Zr$_3$TiNb$_4$O$_{12}$N$_4$ [P1, No. 1] by HSE06 hybrid DFT (remark: without LO-TO splitting) => top zone-centre optical mode 828 cm-1